DFT results

Within DFT-r2SCAN, Ni₂CuGa (space group P4/mmm, tetragonal) is found to have an average Ni Bader charge of -0.19 e, an average Cu Bader charge of -0.04 e and an average Ga Bader charge of 0.41 e.
Within DFT-r2SCAN, Y3Co2Ge7 (space group Cmmm) is found to have an average Y Bader charge of 1.66 e, an average Co Bader charge of -0.54 e and an average Ge Bader charge of -0.56 e.
Within DFT-r2SCAN, YIr2Ge2 (space group I4/mmm) is found to have an average Y Bader charge of 1.79 e, an average Ir Bader charge of -0.96 e and an average Ge Bader charge of 0.07 e.
Within DFT-r2SCAN, Ba₂CaWO₆ (space group C2/m, monoclinic) is found to have an average Ba Bader charge of 1.60 e, an average Ca Bader charge of 1.57 e, an average W Bader charge of 3.13 e and an average O Bader charge of -1.32 e.
Ca₃PBr₃ (space group I4₁32, cubic) was studied in r2SCAN+rVV10, where its average Ca Bader charge equals 1.49 e, its average P Bader charge equals -2.03 e and its average Br Bader charge equals -0.82 e.
CrP₂O₈ (space group C2/c, monoclinic) was studied in DFT-r2SCAN, where its average Cr Bader charge equals 2.21 e, its average P Bader charge equals 3.88 e and its average O Bader charge equals -1.25 e.
BaPdP (space group P2₁/c, monoclinic) was studied in r2SCAN+rVV10, where its average Ba Bader charge equals 1.30 e, its average Pd Bader charge equals -0.47 e and its average P Bader charge equals -0.83 e.
WRh2Pt (space group Amm2) was studied in DFT-r2SCAN, where its average W Bader charge equals 1.22 e, its average Rh Bader charge equals -0.29 e and its average Pt Bader charge equals -0.64 e.
Y₆BiSb₅ (space group C2/m, monoclinic) was studied in r2SCAN+rVV10, where its average Y Bader charge equals 1.73 e, its average Bi Bader charge equals -1.65 e and its average Sb Bader charge equals -1.75 e.
BiScRuO₆ (space group P3̄1c, trigonal) was studied in DFT-r2SCAN, where its average Bi Bader charge equals 2.25 e, its average Sc Bader charge equals 2.10 e, its average Ru Bader charge equals 2.15 e and its average O Bader charge equals -1.08 e.
Within DFT-r2SCAN, CaSn2S3 (space group P21/m) is found to have an average Ca Bader charge of 1.54 e, an average Sn Bader charge of 1.04 e and an average S Bader charge of -1.21 e.
Within r2SCAN+rVV10, TlGeF₃ (space group P2₁/m, monoclinic) is found to have an average Tl Bader charge of 0.88 e, an average Ge Bader charge of 1.45 e and an average F Bader charge of -0.78 e.
Within DFT-r2SCAN, Pd₃Cu₂Sn (space group Cmmm, orthorhombic) is found to have an average Pd Bader charge of -0.40 e, an average Cu Bader charge of 0.21 e and an average Sn Bader charge of 0.79 e.
Within r2SCAN+rVV10, La₂HCl₃ (space group C2/m, monoclinic) is found to have an average La Bader charge of 1.58 e, an average H Bader charge of -0.83 e and an average Cl Bader charge of -0.77 e.
Within r2SCAN+rVV10, K₂HgHCl₅ (space group Cmc2₁, orthorhombic) is found to have an average K Bader charge of 0.86 e, an average Hg Bader charge of 0.93 e, an average H Bader charge of 0.40 e and an average Cl Bader charge of -0.61 e.
Within DFT-r2SCAN, Ba₁₀LaBi₉O₃₀ (space group P1̄, triclinic) is found to have an average Ba Bader charge of 1.60 e, an average La Bader charge of 2.11 e, an average Bi Bader charge of 2.29 e and an average O Bader charge of -1.29 e.
Gd₃AlVS₇ (space group P6₃, hexagonal) was studied in DFT-r2SCAN, where its average Gd Bader charge equals 1.95 e, its average Al Bader charge equals 2.36 e, its average V Bader charge equals 1.28 e and its average S Bader charge equals -1.36 e.
Within DFT-r2SCAN, Hf₆O (space group P3̄1m, trigonal) is found to have an average Hf Bader charge of 0.25 e and an average O Bader charge of -1.52 e.
Y₃Ag₂In₃ (space group P6̄2m, hexagonal) was studied in DFT-r2SCAN, where its average Y Bader charge equals 1.62 e, its average Ag Bader charge equals -1.34 e and its average In Bader charge equals -0.72 e.
CoSn₄ (space group I4₁/acd, tetragonal) was studied in DFT-r2SCAN, where its average Co Bader charge equals -0.45 e and its average Sn Bader charge equals 0.11 e.
GdSiTe₃ (space group R3̄, rhombohedral) was studied in r2SCAN+rVV10, where its average Gd Bader charge equals 1.74 e, its average Si Bader charge equals 0.73 e and its average Te Bader charge equals -0.82 e.
Rb₂CdU₂Se₆ (space group C2/m, monoclinic) was studied in r2SCAN+rVV10, where its average Rb Bader charge equals 0.81 e, its average Cd Bader charge equals 0.92 e, its average U Bader charge equals 1.97 e and its average Se Bader charge equals -1.08 e.
Th₅Sn₃ (space group P6₃/mcm, hexagonal) was studied in DFT-r2SCAN, where its average Th Bader charge equals 1.01 e and its average Sn Bader charge equals -1.69 e.
Within DFT-r2SCAN, Ti₂RhIr (space group Fm3̄m, cubic) is found to have an average Ti Bader charge of 1.51 e, an average Rh Bader charge of -1.13 e and an average Ir Bader charge of -1.90 e.